According to PBE, hexagonal Co3Fe5Nb4 [P6_3/mmc] has a conventional cell volume of 311.8 Å³, a number of atoms in the cell of 24 and a volume per atom of 12.99 Å³.
According to PBEsol, cubic CoSi [Fm-3m] has a conventional cell volume of 97.98 Å³ and a number of atoms in the cell of 8.